Computed values

| formula | space group | case | theory | lowest direct QP gap from one-shot GW starting from HSE06 [eV] | E$_{g}$^dir − E$_{g}$ (HSE06+G0W0) [eV] |
|---|---|---|---|---|---|
| 1T-Lu$_{2}$CCl$_{2}$ | - | start: HSE06 | G₀W₀@HSE06 | 2.19 | 0.14 |
| Na2O | P4/nmm | start: HSE06 | G₀W₀@HSE06 | 4.85 | 0.00 |
| BaH$_{2}$ | P6$_{3}$/mmc | start: HSE06 | G₀W₀@HSE06 | 4.87 | 1.09 |
| CsZnSb | P6$_{3}$/mmc | start: HSE06 | G₀W₀@HSE06 | 1.38 | 0.00 |
| KIrTlH$_{7}$ | Cm | start: HSE06 | G₀W₀@HSE06 | 4.84 | 0.06 |
| BaBiF$_{6}$ | C2 | - | G₀W₀@HSE06 | 4.14 | 0.00 |